* tetragonal LaMn2GeSi (I4mm, No. 107), moments aligned ferromagnetically: mBEEF theoretical band gap Eg 0.00 eV